{"compound": "CdHgSSe", "space_group": "P3m1", "method": "r²SCAN+D3(BJ)", "unit-cell volume [Å³]": 108.5, "number of formula units Z": 1}